Computed values

| Crystal | Space group | Method | Result |
|---|---|---|---|
| KSbTeSe | P3m1 | r²SCAN+rVV10 | hole mass (in the ab plane) 0.65 m_e; hole mass (along c) 2.4 m_e |
| LuSeF | Pnma | r2SCAN | hole mass (along b) 0.34 m_e; hole mass (along a) 1.1 m_e; hole mass (along c) 2.7 m_e |